| crystal | symmetry | method | cell volume V (13 atoms) [Å³] |
|---|---|---|---|
| SmMn6Sn4Ge2 | P6/mmm | PBE | 218.0 |